formula, space group, theory, remark, net magnetic moment [μB per atom]
Y2UPuO8, Pmmm, r2SCAN, -, 0.33
Co3Si, Pm-3m, TPSS, -, 0.77
Heusler AlTiNi2, -, B3LYP, -, 0.15
VY5B6C3, P3m1, r2SCAN, the magnetic order is undecided, 0.02